Simulation summary

crystal	space group	case	method	result	experimental value
FeICl	I212121, no. 24	-	r2SCAN+U	calculated least direct gap 2.60 eV	-
Fe2Sr3O5I2	I4/mmm, no. 139	transition: Néel	r2SCAN linear response	Curie-Weiss temperature by linear response -1185 K; magnon bandwidth by linear response 125 meV; magnon speed by linear response 44.3 km/s	-
zinc-blende ZnSe	F-43m	-	G0W0 with spin-orbit coupling	calculated band gap 2.65 eV	band gap 2.8 eV (cubic)
Mn2Cs9Te4Cl5	I4/mmm, no. 139	-	r2SCAN+rVV10	energy of formation -1.68 eV/atom	-
PdLi2Si2	I41/amd, no. 141	-	r2SCAN	highest vibration at Γ, without the longitudinal shift 502 cm⁻¹; lowest optical vibration 109 cm⁻¹; root-mean-square frequency of the vibrations 301 cm⁻¹	-
GaAlScN3	P3m1, no. 156	-	PET-MAD-S 1.6 (machine-learned potential)	lowest optical phonon at the zone centre (negative if imaginary) 140.6 cm⁻¹; mean lattice thermal conductivity at 300 K 10.22 W/(m K); lattice thermal conductivity across the c axis at 300 K 10.63 W/(m K); lattice thermal conductivity along the c axis at 300 K 9.388 W/(m K); mean lattice thermal conductivity at 300 K with a single isotope of each element 10.27 W/(m K)	-
Ca2Si2I	P63/mmc, no. 194	-	r2SCAN+rVV10	spin polarisation of the current, negative for the minority spin 0.0 %; root-mean-square Fermi velocity 6.83 10⁵ m/s; lowest plasma frequency of any direction 0.97 eV; resistivity times mean free path 22.4 10⁻¹⁶ Ω m²; resistivity times mean free path, along the best axis 15.6 10⁻¹⁶ Ω m²; resistivity times mean free path, along the worst axis 180.6 10⁻¹⁶ Ω m²	-
NbSnS2	P63/mmc, no. 194	-	r2SCAN	spin polarisation of the current, negative for the minority spin 0.0 %; lowest plasma frequency of any direction 2.23 eV; highest plasma frequency of any direction 4.92 eV; resistivity times mean free path 25.4 10⁻¹⁶ Ω m²; resistivity times mean free path, along the best axis 19.1 10⁻¹⁶ Ω m²; resistivity times mean free path, along the worst axis 73.4 10⁻¹⁶ Ω m²	-